Simulation summary

## Ti$_3$MnS$_6$ (space group P-31c)
r2SCAN results
K$_0$: 57 GPa